Simulation summary

| compound | space group | method | remark | result |
|---|---|---|---|---|
| chromium chloride CrCl3 | Pm-3m, cubic | PBEsol | not the ground state | volume of the conventional unit cell 100.6 Å³; number of formula units Z 1; volume per atom 25.16 Å³ |
| Li2MnO2 | P-3m1 | r2SCAN+U | - | volume of the unit cell 45.80 Å³; number of formula units Z 1; volume per atom 9.160 Å³ |
| MoFeB | Pnma | r2SCAN | - | unit cell volume 126.0 Å³; number of formula units Z 4 |
| BiSeBr | P21/m | r2SCAN+D3(BJ) | - | cell volume 194.4 Å³; number of formula units Z 2 |
| TiFe2Cd | P4/mmm | r2SCAN | doubtful: it relaxed to a cell whose proportions differ from the given one's by over 8% | unit cell volume (4 atoms) 60.40 Å³; volume per atom 15.10 Å³ |
| Ge2Sb2S5 | Cm | r2SCAN | - | conventional cell volume (18 atoms) 432.1 Å³; volume per atom 24.00 Å³ |
| Cr2SiB2 | P63/mmc, hexagonal | r2SCAN | - | unit cell volume 96.80 Å³; number of formula units Z 2 |
| lead lutetium silver sulfide PbLuAgS3 | Cmc21, orthorhombic | rev-vdW-DF2 | - | unit cell volume 550.8 Å³; number of atoms in the cell 24; volume per atom 22.95 Å³ |
| Y4Co4Ga intermetallic | C2/m, monoclinic | r2SCAN+rVV10 | - | volume of the unit cell (Z = 2) 348.3 Å³ |
| YAlB2O6 | R-3, rhombohedral | HSE06 | - | cell volume V (hexagonal axes) 291.4 Å³; number of formula units Z 3 |
| LuCu5S4 | P21/m | PBE | - | volume of the conventional unit cell 348.0 Å³; number of formula units Z 2 |
| FeV3O6F2 | Amm2 | PBE+U | - | unit cell volume (48 atoms) 531.4 Å³; volume per atom 11.07 Å³ |
| zinc telluride ZnTe | P63mc, hexagonal | PBEsol | - | unit cell volume 336.0 Å³; number of atoms in the cell 12; volume per atom 28.00 Å³ |
| Lu2SSe2 | Imm2 | SevenNet-l3i5 (machine-learned potential) | - | unit cell volume (Z = 2) 268.6 Å³; volume per atom 26.86 Å³ |
| In3BN4 | P-43m, cubic | r2SCAN | - | conventional cell volume (Z = 1) 99.97 Å³ |
| AgGe2P3 | Cc, monoclinic | optPBE-vdW | - | cell volume (Z = 4) 525.1 Å³ |
| Zr2RuNiBi2 intermetallic | I-42d, tetragonal | HSE06 | - | cell volume (Z = 4) 499.4 Å³ |
| ScPtCoIn intermetallic | F-43m, cubic | LDA | - | unit-cell volume (Z = 4) 248.4 Å³; volume per atom 15.52 Å³ |
| NbAg3Zn2 intermetallic | P4/mmm, tetragonal | BEEF-vdW | - | volume of the unit cell 102.7 Å³; number of formula units Z 1; volume per atom 17.11 Å³ |
| Nb4NiSn2Si | I4/mcm | r2SCAN | - | unit cell volume 548.8 Å³; number of atoms in the cell 32 |
| Ga2Al3P4As | R3m, rhombohedral | PBE | - | volume of the unit cell (hexagonal axes) 641.6 Å³; number of formula units Z 3; volume per atom 21.39 Å³ |
| MgCu2GeTe2Se2 | Fmm2, orthorhombic | HISS | - | unit cell volume (32 atoms) 812.1 Å³ |
| samarium iron cobalt carbide Sm2Fe5Co12C | C2/m, monoclinic | PBE | - | volume of the unit cell 507.6 Å³; number of atoms in the cell 40; volume per atom 12.69 Å³ |
| nickel aluminum chloride NiAlCl6 | C2/m, monoclinic | rev-vdW-DF2 | - | unit cell volume 681.1 Å³; number of atoms in the cell 32; volume per atom 21.28 Å³ |
| CaSeO4 | Imma, orthorhombic | r2SCAN | - | volume of the conventional unit cell (Z = 4) 330.2 Å³ |
| copper zinc oxide Cu3Zn2O5 | P2, monoclinic | r2SCAN | - | cell volume V 899.2 Å³; number of formula units Z 8 |
| gold scandium sulfide AuScS2 | R-3m, rhombohedral | PET-OMAD-S (machine-learned potential) | - | conventional cell volume (hexagonal axes, 12 atoms) 262.7 Å³; volume per atom 21.89 Å³ |
| ScInSi2O7 | C2/c, monoclinic | SevenNet-0 (machine-learned potential) | - | unit cell volume (Z = 4) 533.8 Å³; volume per atom 12.13 Å³ |
| W5Mo2 intermetallic | I4/mmm, tetragonal | EAM (force field) | - | conventional cell volume (Z = 2) 222.3 Å³ |
| lithium antimonide Li2Sb | Pmmn, orthorhombic | PBEsol | - | unit-cell volume 113.9 Å³; number of formula units Z 2 |
| Cs2PdH3Cl | Amm2, orthorhombic | PET-MAD-S 1.6+D3(BJ) (machine-learned potential) | doubtful: it relaxed to a cell whose proportions differ from the given one's by over 8% | conventional cell volume 322.7 Å³; number of formula units Z 2 |
| Ce2In4GaBi intermetallic | I4/mmm, tetragonal | r2SCAN | - | cell volume V (16 atoms) 417.1 Å³ |